Simulation summary

At the PBEsol level, Mg2Ge2Sb3P (C2) shows a unit cell volume of 455.2 Å³, a number of atoms in the cell of 16 and a volume per atom of 28.45 Å³.
According to r2SCAN, CaAl2O4 (P21/m) has a unit cell volume of 144.6 Å³ and a number of formula units Z of 2.
According to r2SCAN+D3(BJ)-ATM, C2H6ISb (Pbca) has a unit cell volume (Z = 8) of 1185 Å³.
At the PBE0 level, GaPO4 (C2221) shows a unit cell volume of 356.2 Å³ and a number of formula units Z of 4.
According to BEEF-vdW, La4Al3PtGe4 (C2) has a unit cell volume (24 atoms) of 573.2 Å³ and a volume per atom of 23.88 Å³.
At the HSE06 level, tetragonal SrMgAg (P4/nmm) shows a unit cell volume (6 atoms) of 176.4 Å³.
According to LAK, monoclinic AuTeI (P2_1/c) has a unit cell volume (12 atoms) of 441.5 Å³ and a volume per atom of 36.79 Å³.
According to PBEsol, PbGe3 (Cm) has a unit cell volume of 643.4 Å³ and a number of formula units Z of 6.
According to r2SCAN, Hf3CoSi3 (C2/m) has a unit cell volume (28 atoms) of 444.1 Å³ and a volume per atom of 15.86 Å³.
According to MACE-MPA-0 (a learned potential that was trained on PBE), at its own relaxed structure and not DFT's, FeB-type manganese monoboride has a unit cell volume of 63.76 Å³, a number of formula units Z of 4 and a volume per atom of 7.970 Å³.
At the AM05 level, trigonal CaAlSiH (P3m1) shows a unit cell volume of 67.16 Å³, a number of atoms in the cell of 4 and a volume per atom of 16.79 Å³.
According to PBEsol, rhombohedral Y2ScAlN4 (R-3m) has a unit cell volume (hexagonal axes) of 288.0 Å³, a number of formula units Z of 3 and a volume per atom of 12.00 Å³.
According to r2SCAN+rVV10, triclinic Li3Al5Te8 (P1) has a unit cell volume of 473.1 Å³ and a number of formula units Z of 1.
At the HSE06 level, tetragonal chalcocite (cuprous sulfide) shows a unit cell volume of 181.3 Å³, a number of atoms in the cell of 12 and a volume per atom of 15.11 Å³.
At the r2SCAN+rVV10 level, monoclinic KNaHfTe3 (C2/m) shows a unit cell volume (24 atoms) of 763.9 Å³.
At the HSE06 level, LaCl2I (P21/m) shows a unit cell volume of 244.1 Å³ and a number of formula units Z of 2.
At the PBEsol level, orthorhombic MnFe3B4 (Pmm2) shows a unit cell volume of 62.68 Å³ and a number of formula units Z of 1.
According to r2SCAN, cubic LuMg2 (Fd-3m) has a unit cell volume of 592.8 Å³ and a number of atoms in the cell of 24.
According to MACE-MPA-0 (machine-learned potential), Sc2TiRu3Si3 (Amm2) has a unit cell volume (18 atoms) of 273.6 Å³.
At the PET-OMat-S (machine-learned potential) level, orthorhombic Pt5Ru (Cmmm) shows a unit cell volume (12 atoms) of 183.6 Å³.
At the r2SCAN level, CdIn2SnO6 (P-6m2) shows a unit cell volume of 137.6 Å³ and a number of formula units Z of 1.
According to PET-OMat-S (machine-learned potential), InGaPAs (R3m) has a unit cell volume (hexagonal axes, 12 atoms) of 301.5 Å³.
According to AM05, tetragonal W5Mo3 (P4/mmm) has a unit cell volume of 124.0 Å³ and a number of formula units Z of 1.
At the PBE level, cubic ScGaO3 (Pm-3m) shows a unit cell volume of 54.00 Å³ and a number of atoms in the cell of 5.